Calculated properties

According to DFT-r2SCAN, YScPt2 in Pbcm, no. 57 has a density of 10.71 g/cm³, an energy above competing phases of 25 meV/atom, a cohesive energy of 6.18 eV/atom and a states at Fermi level of 0.72 per eV per atom. According to DFT-r2SCAN, Sc3Ni2Al4 in P-6, no. 174 has a density of 4.01 g/cm³, a cohesive energy of 4.60 eV/atom and a states at Fermi level of 0.30 per eV per atom. According to r²SCAN+rVV10, NaSrSb in P4/nmm, no. 129 has a density of 4.04 g/cm³ and a cohesive energy of 2.96 eV/atom. According to DFT-r2SCAN, Na2TiSi4O11 in I4, no. 79 has a density of 2.78 g/cm³, an energy above competing phases of 2 meV/atom and a cohesive energy of 6.09 eV/atom. Measurements on Na2TiSi4O11 (narsarsukite, I4/m) find a density of 2.75 g/cm³. At the DFT-r2SCAN level, Li3Pt2Cu3Au4 in P4/mmm shows a density of 13.65 g/cm³, an energy above competing phases of 15 meV/atom, a cohesive energy of 3.81 eV/atom and a states at Fermi level of 0.30 per eV per atom. According to r²SCAN+rVV10, CsIrPtGe3 in P3m1, no. 156 (non-spin-polarized) has a density of 9.05 g/cm³, a cohesive energy of 4.69 eV/atom and a states at Fermi level of 0.36 per eV per atom. According to DFT-r2SCAN, RbBe4Sb3 in R-3m, no. 166 has a density of 4.47 g/cm³, an energy above competing phases of 202 meV/atom, a cohesive energy of 2.91 eV/atom and a states at Fermi level of 0.07 per eV per atom. According to DFT-r2SCAN, Li2MoAgB4 in P-6m2, no. 187 has a density of 5.07 g/cm³, an energy above competing phases of 13 meV/atom, a cohesive energy of 4.86 eV/atom and a states at Fermi level of 0.23 per eV per atom. According to DFT-r2SCAN, ScPd2Si2 in I4/mmm, no. 139 has a density of 6.52 g/cm³, an energy above competing phases of -4 meV/atom, a cohesive energy of 5.16 eV/atom and a states at Fermi level of 0.51 per eV per atom. At the DFT-PBE level, NaSmTe2 in Fd-3m, no. 227 shows a density of 5.39 g/cm³ and an energy above competing phases of -77 meV/atom. At the r²SCAN+rVV10 level, GaSn2Br5 in P21/c shows a density of 4.61 g/cm³, an energy above competing phases of 59 meV/atom and a cohesive energy of 2.89 eV/atom. At the DFT-r2SCAN level, GdYIr3Ga in R3m, no. 160 shows a density of 13.77 g/cm³, an energy above competing phases of 12 meV/atom, a cohesive energy of 6.27 eV/atom and a states at Fermi level of 0.49 per eV per atom.